Calculated properties

SrCaBr₂ (R3̄m) / optB86b-vdW / conventional cell volume (hexagonal axes): 461.1 Å³ / number of formula units Z: 3 / volume per atom: 38.42 Å³
Mn₂ZnGa (P4/mmm) / r²SCAN / conventional cell volume: 56.92 Å³ / number of atoms in the cell: 4